Computed values

Calculations on K2MgSnSe4 [#121] with r²SCAN+rVV10 yield a unit cell volume (Z = 2) of 440.0 Å³ and a volume per atom of 27.50 Å³.

Calculations on ordered ZrGe0.125Si0.875 [#6] with DFT (PBEsol) yield a volume of the unit cell of 278.6 Å³ and a number of atoms in the cell of 16.

Calculations on Ba3Ta2O3S4 [P63] with r2SCAN meta-GGA yield a unit-cell volume of 559.8 Å³, a number of atoms in the cell of 24 and a volume per atom of 23.33 Å³.

With SCAN+rVV10, we obtain for Sn2SeTe [#25] a unit-cell volume of 120.1 Å³, a number of formula units Z of 1 and a volume per atom of 30.02 Å³.

With AM05, we obtain for TiCrNiAl [#216] a unit cell volume of 203.9 Å³, a number of atoms in the cell of 16 and a volume per atom of 12.74 Å³.

With r²SCAN+rVV10, we obtain for Ba6Pb2O [#128] a unit cell volume (18 atoms) of 700.4 Å³.

With r2SCAN meta-GGA, we obtain for KAg2PaTe4 [C2/m] a conventional cell volume of 534.6 Å³ and a number of atoms in the cell of 16.

Calculations on ordered Mg0.5Cd0.5Cu [#225] with TPSS yield a cell volume V (16 atoms) of 246.6 Å³ and a volume per atom of 15.42 Å³.

Calculations on CaP2O4 [I4/mmm] with r2SCAN meta-GGA yield a cell volume V of 166.7 Å³ and a number of formula units Z of 2.

Calculations on Pd2Au3Sn2 [#12] with DFT (PBEsol) yield a unit cell volume of 249.1 Å³ and a number of formula units Z of 2.

Calculations on ScPdSi [P63/mmc] with LAK yield a unit cell volume (6 atoms) of 101.7 Å³ and a volume per atom of 16.95 Å³.

With r2SCAN meta-GGA, we obtain for L10 FePd a volume of the conventional unit cell (2 atoms) of 27.43 Å³.

Calculations on MgGaON [#29] with r2SCAN meta-GGA yield a unit-cell volume (16 atoms) of 187.5 Å³.

With DFT (PBEsol), we obtain for Ca3Cu7MgZn [#160] a volume of the conventional unit cell (hexagonal axes, 36 atoms) of 592.6 Å³.

Calculations on Ba8P4OH2 [#139] with DFT (PBEsol) yield a conventional cell volume (30 atoms) of 856.3 Å³ and a volume per atom of 28.54 Å³.

With BLYP, we obtain for Ga6SbBi5 [#8] a cell volume V of 856.5 Å³, a number of atoms in the cell of 24 and a volume per atom of 35.69 Å³.

Calculations on Cs2CeI5Br [#8] with DFT (PBEsol) yield a unit cell volume (Z = 2) of 785.2 Å³ and a volume per atom of 43.62 Å³.

With DFT-LDA, we obtain for Sc3Zr6C8 [#1] a unit cell volume of 225.1 Å³ and a number of formula units Z of 1.

With r²SCAN+rVV10, we obtain for RbMnCl2F [R3m] a volume of the conventional unit cell (hexagonal axes, 45 atoms) of 1076 Å³ and a volume per atom of 23.90 Å³.

Calculations on MoWO6 [#99] with DFT (PBE) yield a cell volume V of 115.5 Å³ and a number of formula units Z of 1.

Calculations on CrPd2 [#69] with DFT (PBEsol) yield a unit cell volume of 165.6 Å³, a number of atoms in the cell of 12 and a volume per atom of 13.80 Å³.

With r²SCAN+D3(BJ), we obtain for C14H14N4O4 [#2] a cell volume of 329.3 Å³, a number of formula units Z of 1 and a volume per atom of 9.147 Å³.

Calculations on MnZr2Se4 [#12] with r2SCAN meta-GGA yield a unit-cell volume of 312.2 Å³ and a number of atoms in the cell of 14.

Calculations on Sc2AsP [P4/mmm] with DFT-LDA yield a volume of the unit cell of 73.97 Å³ and a number of formula units Z of 1.

Calculations on Cs2SiAsP [#46] with DFT (PBEsol) yield a unit cell volume of 670.6 Å³ and a number of formula units Z of 4.

With r²SCAN+rVV10, we obtain for Cd2Sn2As3P [C2] a unit cell volume (16 atoms) of 435.7 Å³.

With SevenNet-0 (machine-learned potential), we obtain for WRh2Co [#40] a conventional cell volume (Z = 4) of 218.4 Å³.

With DFT (PBEsol), we obtain for B7NP6 [#119] a unit cell volume (Z = 2) of 299.5 Å³.

Calculations on BaSr2Ga3Sn3H3 [R3] with MACE-MPA-0 (machine-learned potential) yield a unit cell volume (hexagonal axes) of 819.4 Å³ and a number of formula units Z of 3.

Calculations on CoNi5RuPt5 [#47] with r2SCAN meta-GGA yield a unit cell volume (Z = 1) of 157.3 Å³.

Calculations on K2Li2HfTe4 [#12] with r2SCAN meta-GGA yield a conventional cell volume (18 atoms) of 542.2 Å³.

Calculations on Ca5Sb3 [P63/mcm] with r2SCAN meta-GGA yield a unit cell volume of 495.5 Å³ and a number of atoms in the cell of 16.